Calculated properties

GST124 (R3m, #160) | optB88-vdW | conventional cell volume (hexagonal axes, 21 atoms): 700.6 Å³
copper(II) hexafluorotitanate (P-1, #2) | r²SCAN+U | conventional cell volume: 101.3 Å³ | number of formula units Z: 1